At the PET-OMAD-S (machine-learned potential) level, Ga4PAs3 [I-42m] shows a cell volume V of 352.2 Å³ and a number of atoms in the cell of 16.

At the r²SCAN level, NbTa2VC4 [R-3m] shows a cell volume V (hexagonal axes, 24 atoms) of 255.3 Å³.

At the r2SCAN+rVV10 level, SbC2F3 [Pm] shows a cell volume V of 246.4 Å³ and a number of atoms in the cell of 18.

According to r2SCAN+rVV10, Sn3LiTe4 [Cmmm] has a cell volume V of 473.0 Å³ and a number of atoms in the cell of 16.

At the r²SCAN level, AgFe2Ge [P-3] shows a cell volume V (72 atoms) of 1042 Å³ and a volume per atom of 14.47 Å³.

According to vdW-DF-cx, Cs2SeS2 [Cmc2_1] has a cell volume V (20 atoms) of 664.9 Å³.

According to GGA-PBE, MgHgZn3Te5 [R3m] has a cell volume V (hexagonal axes) of 957.4 Å³ and a number of formula units Z of 3.

According to GFN1-xTB (tight binding), In5BN6 [P31m] has a cell volume V (Z = 1) of 180.1 Å³.

According to rSCAN, Al2RhLi [Fm-3m] has a cell volume V of 214.7 Å³ and a number of formula units Z of 4.

At the GGA-PBEsol level, PbSi5Ge6 [P-4m2] shows a cell volume V of 273.8 Å³, a number of formula units Z of 1 and a volume per atom of 22.82 Å³.

At the PBE0-1/3 level, LiGaS2 [I-42d] shows a cell volume V (Z = 4) of 316.8 Å³.

According to r²SCAN, RhP3 [Im-3] has a cell volume V of 517.1 Å³ and a number of atoms in the cell of 32.

According to GGA-PBEsol, Bi2ScKO6 [R3] has a cell volume V (hexagonal axes) of 446.9 Å³ and a number of atoms in the cell of 30.

According to HSE03, FeCr2S4 (iron thiochromite) [C2/m] has a cell volume V (Z = 2) of 187.9 Å³.

According to GGA-PBEsol, Y3PdAg2 [P4/mmm] has a cell volume V (Z = 1) of 133.3 Å³.

According to r2SCAN+rVV10, MoMnTeO6 [P2_12_12] has a cell volume V of 238.3 Å³, a number of formula units Z of 2 and a volume per atom of 13.24 Å³.

At the r²SCAN level, GaPd7Te2 [I4/mmm] shows a cell volume V of 354.2 Å³ and a number of atoms in the cell of 20.

At the r²SCAN level, CoFe [Amm2] (remark: doubtful: it relaxed to a cell whose proportions differ from the given one's by over 8%) shows a cell volume V (Z = 6) of 138.0 Å³.

According to r²SCAN, MoNb3N4 [P-6m2] has a cell volume V (8 atoms) of 85.20 Å³.

According to r²SCAN, Ir3MnCa2 [R-3m] has a cell volume V (hexagonal axes, Z = 3) of 320.9 Å³.

According to PET-MAD-S 1.6 (machine-learned potential), TaNbP2 [Pmm2] has a cell volume V (4 atoms) of 63.43 Å³.

According to r²SCAN, YScO2(O2) [Cm] has a cell volume V of 140.8 Å³ and a number of formula units Z of 2.

At the r²SCAN level, LiGaSi [F-43m] shows a cell volume V (Z = 4) of 197.9 Å³.

At the SevenNet-l3i5 (machine-learned potential) level, Sn2Cd2S3Te [Pmmm] shows a cell volume V of 196.2 Å³ and a number of atoms in the cell of 8.